{"compound": "Mg3ZnSn2Si2O12", "space_group": "P1, #1", "method": "r²SCAN", "CBM effective mass [m0]": 0.39}